## CsCe(BO₃)(CO₃) [Cc]
r2SCAN+rVV10 results
total spin moment: 0.00 μB per formula unit

## Ba₃Gd₂P₄S₁₆ [Pbcn]
RPBE results
remark: in its own antiferromagnetic order
net moment per formula unit: 0.00 μB

## PbCd₁₅Se₁₆ [Im3̄m]
B3LYP results
total magnetic moment: 0.00 μB/formula unit

## BaNp₄O₁₂ [C2/m]
r2SCAN+U results
net magnetic moment per f.u.: 0.00 μ_B

## TiCoGe [P6̄m2]
r2SCAN+rVV10 results
remark: another spin order may be lower
net magnetic moment: 0.82 μB/formula unit

## 413 MAX phase AlTi₄N₃
PBEsol results
net moment: 0.00 μB/formula unit

## SrThCu₂Sn₂ [P3̄m1]
r2SCAN results
net moment: 0.00 μB/formula unit

## inverse perovskite Lu₃InN
r2SCAN results
total magnetic moment: 0.00 μB per formula unit

## YZrFe₃Al [P6₃mc]
r2SCAN results
total magnetic moment per formula unit: 0.00 μB

## BiVAs₂Cl₂ [P6̄m2]
PBEsol results
remark: another spin order may be lower
magnetic moment: 0.87 μB/formula unit

## Y₂Cr₃S₁₂ [P1̄]
r2SCAN results
net magnetic moment: 0.00 μB/formula unit

## ZnAl2GeP4 [Pmn21]
r2SCAN+rVV10 results
net magnetic moment per f.u.: 0.00 μ_B